When orthorhombic Hf6PtC4 (space group Cmcm, No. 63) is calculated with Boltzmann equation in r2SCAN+rVV10, the wave-like tunneling fraction of the lattice thermal conductivity at 300 K from the Boltzmann transport equation with r2SCAN is 1.09 % and the average frequency-normalised phonon linewidth at 300 K (Boltzmann transport, r2SCAN) is 0.37 %.